NH4La(C2O4)2 in P21/c was studied in r2SCAN+rVV10, where its elastic stiffness C11 equals 35.4 GPa, its elastic stiffness C12 equals 23.8 GPa, its elastic stiffness C13 equals 31.4 GPa, its elastic stiffness C22 equals 55.9 GPa, its elastic stiffness C23 equals 49.3 GPa and its elastic stiffness C33 equals 85.7 GPa. Within r2SCAN+U, Mn2P3O10 in P-1 is found to have an elastic stiffness C44 of 21.1 GPa, an elastic stiffness C55 of 32.4 GPa, an elastic stiffness C66 of 25.0 GPa, an elastic stiffness C14 of 7.9 GPa, an elastic stiffness C15 of 1.0 GPa and an elastic stiffness C16 of 14.4 GPa. Within DFT-r2SCAN, Zn3V2TeO10 in P21/c is found to have an elastic stiffness C44 of 26.5 GPa, an elastic stiffness C55 of 26.2 GPa, an elastic stiffness C66 of 23.1 GPa, an elastic stiffness C15 of 5.3 GPa, an elastic stiffness C25 of 5.9 GPa and an elastic stiffness C35 of -3.6 GPa. Within DFT-r2SCAN, Na5ReO6 in C2/m is found to have an elastic stiffness C44 of 30.9 GPa, an elastic stiffness C55 of 46.1 GPa, an elastic stiffness C66 of 49.3 GPa, an elastic stiffness C15 of 14.1 GPa, an elastic stiffness C25 of -3.0 GPa and an elastic stiffness C35 of 2.2 GPa.